Computed values

Q: What does HSE06 give for Mg2ZnN2 (magnesium zinc nitride) (I4/mmm)?
A: The theoretical direct band gap is 1.43 eV.

Q: What does HSE06 give for K2NpPuO6 (potassium neptunium plutonium oxide) (Fm-3m)?
A: The theoretical direct band gap is 3.01 eV.

Task: estimate the HSE06 result for ordered inverse spinel Zn2TiO4.
Answer: theoretical direct band gap 4.24 eV, crystallographic density Dx 5.32 g/cm³ and formation energy with respect to competing phases 18 meV atom⁻¹
In experiments on Zn2TiO4 (cubic inverse spinel, Fd-3m), the optical gap is 3.56 eV (direct Tauc plot, phase assigned within multiphase powder, diffuse reflectance Tauc plot). In experiments on Zn2TiO4 (spinel, Fd-3m), the density is 5.12 g/cm³.

Task: estimate the r2SCAN+rVV10 result for Cs2Ce2USe6 (C2/m).
Answer: theoretical direct band gap 0.33 eV and theoretical SOC-corrected band gap 0.34 eV